Compound, Symmetry, Functional, Result
FeI₃O₉, "P6₃, hexagonal", PBE+U, conventional cell volume (26 atoms) 410.0 Å³; volume per atom 15.77 Å³
Rh₂YP₂, "P4/nmm, tetragonal", WC, conventional cell volume 158.2 Å³; number of atoms in the cell 10
6H-zinc(II) sulfide, -, DFT (r2SCAN), unit cell volume 234.8 Å³; number of formula units Z 6
PbMg₂Sr, "P4/mmm, tetragonal", LAK, unit cell volume (Z = 1) 125.6 Å³
CuAl₂, "P-3m1, trigonal", DFT-PBE, unit cell volume (3 atoms) 44.38 Å³; volume per atom 14.79 Å³
fcc Ca, Fm-3m, r²SCAN+D4, cell volume 170.7 Å³; number of atoms in the cell 4
Rh₂ZrHf₃, "P4/mmm, tetragonal", hybrid DFT (HSE06), cell volume 114.1 Å³; number of atoms in the cell 6; volume per atom 19.01 Å³
Cs₃ClI₂, "P-3m1, trigonal", PBEsol+D3, unit cell volume 300.9 Å³; number of formula units Z 1
Zr3GeO8, P-43m, DFT (LDA), volume of the unit cell 125.7 Å³; number of atoms in the cell 12; volume per atom 10.48 Å³
FeNaO₆I, "P312, trigonal", PET-OMat-S (machine-learned potential), cell volume (9 atoms) 121.9 Å³
MnP-type tungsten monophosphide, -, DFT (LDA), unit cell volume (8 atoms) 112.6 Å³
KF5, I41/amd, DFT-PBEsol, volume of the conventional unit cell 370.7 Å³; number of atoms in the cell 24
SnMgPbSe₃, "Imm2, orthorhombic", DFT (r2SCAN), cell volume V (12 atoms) 312.7 Å³
NaZr6Co4As7, P3m1, DFT (r2SCAN), cell volume V (18 atoms) 336.1 Å³
FeNaRb₄O₄, "Pmmn, orthorhombic", PBE+U, unit cell volume 457.4 Å³; number of atoms in the cell 20; volume per atom 22.87 Å³
defect chalcopyrite zinc gallium sulfide, -, HSE06+D3, volume of the unit cell 282.5 Å³; number of atoms in the cell 14; volume per atom 20.18 Å³